Pt5Si3 in Pbam, #55; r2SCAN+SOC; unit-cell volume 241.7 Å³; number of atoms in the cell 16; volume per atom 15.11 Å³
Ga6Ge2SiS3 in Pna21; DFT (r2SCAN); unit-cell volume (Z = 4) 1050 Å³
Pt2Nb3Zr3 in R32, #155; r2SCAN-L; unit-cell volume (hexagonal axes) 450.5 Å³; number of atoms in the cell 24
Cu3O4 in P21/c, #14; r2SCAN+U+rVV10; unit-cell volume 151.2 Å³; number of atoms in the cell 14; volume per atom 10.80 Å³
Zn2Ru4HfGe in P4/mmm, #123; optB88-vdW; unit-cell volume 117.4 Å³; number of atoms in the cell 8
normal spinel magnesium orthostannate; WC; unit-cell volume (Z = 8) 635.6 Å³
MgCdZnO3 in P3m1; MACE-MPA-0 (machine-learned potential); unit-cell volume (6 atoms) 66.54 Å³; volume per atom 11.09 Å³
ZrGe in Pnma; PET-OMAD-S (machine-learned potential); unit-cell volume (Z = 4) 146.6 Å³
PtPdSc2Ca in Cmcm, #63; DFT (PBEsol); unit-cell volume (Z = 4) 439.6 Å³
Ir3RhBa2 in R-3m, #166; DFT (r2SCAN); unit-cell volume (hexagonal axes) 365.8 Å³; number of atoms in the cell 18
Au5Ag4Sb in P3m1; PET-OMat-S (machine-learned potential); unit-cell volume (Z = 1) 210.7 Å³
Cs2IrBr5 in P4/mmm; DFT (PBEsol); unit-cell volume (8 atoms) 288.0 Å³
GaAuCa2 in P4/mmm, #123; DFT (PBEsol); unit-cell volume 93.00 Å³; number of atoms in the cell 4; volume per atom 23.25 Å³
trirutile magnesium tantalate; hybrid DFT (HSE06); unit-cell volume (18 atoms) 204.8 Å³
Mo4Ti3Ta in Pmmm, #47; DFT (r2SCAN); unit-cell volume 127.6 Å³; number of formula units Z 1
CsTi2CP in P4mm; PET-OMat-S (machine-learned potential); unit-cell volume 125.2 Å³; number of formula units Z 1
Ga9Mn13 in C2/m, #12; DFT (r2SCAN); unit-cell volume 649.9 Å³; number of atoms in the cell 44; volume per atom 14.77 Å³
Ga2Ag2Y in Fmmm, #69; DFT (PBEsol); unit-cell volume 380.9 Å³; number of formula units Z 4
PuPbAg2Cl8 in P-1, #2; r2SCAN+rVV10; unit-cell volume (12 atoms) 326.9 Å³
Bi3CdN in Pm-3m, #221; hybrid DFT (HSE06); unit-cell volume 121.0 Å³; number of atoms in the cell 5
Co2FeEr2 in Immm, #71; DFT (r2SCAN); unit-cell volume (10 atoms) 173.3 Å³
Sn2ZrO6 in Pnnm, #58; DFT (r2SCAN); unit-cell volume (Z = 2) 222.7 Å³
W5Ta4 in I4/mmm, #139; PET-OMat-S (machine-learned potential); unit-cell volume 305.8 Å³; number of atoms in the cell 18; volume per atom 16.99 Å³
NbV2TiO8 in Pm, #6; PET-OMat-S (machine-learned potential); unit-cell volume (12 atoms) 215.1 Å³; volume per atom 17.93 Å³